a-SiO2-Y2O3-Ta2O5 (molar ratio 64.9:24.3:10.8) | DFT-r2SCAN (remark: a learned potential made the glass) | formation energy -3.235 eV/atom
amorphous Si72Al28 oxide | DFT-r2SCAN (remark: a learned potential made the glass) | formation energy -2.948 eV/atom